Experimentally, As2S3 (phase not stated) has a smallest direct gap of 2.9 eV (single crystal, 10 K, strong direct-transition edge, optical absorption). G₀W₀@r²SCAN predicts that orpiment (As2S3) (P21/c) (on the r2SCAN+rVV10 structure) has a calculated minimum direct band gap of 3.22 eV.
In experiments on BaTa2O6 (orthorhombic), the band gap is 4.1 eV. In experiments on BaTa2O6 (tetragonal, P4/mbm), the band gap is 3.8 eV. HSE06 predicts that barium metatantalate (Pbam) has a calculated minimum direct band gap of 5.08 eV, a calculated fundamental gap including spin–orbit effects of 4.45 eV and a calculated lowest direct bandgap including spin-orbit interaction of 5.05 eV.
r²SCAN+rVV10 gives Pb1 S3 (P21/m) a calculated minimum direct band gap of 0.45 eV and a calculated fundamental gap including spin–orbit effects of 0.37 eV.
r2SCAN predicts that Ca1 Cs1 H4 K1 (I4mm) has a calculated minimum direct band gap of 3.58 eV.